First-principles data

According to r2SCAN+rVV10, Co3Ir2Ni3 (Pmm2) (SL with (m, n) = (1, 1)) has a net magnetic moment of 1.15 μB/atom.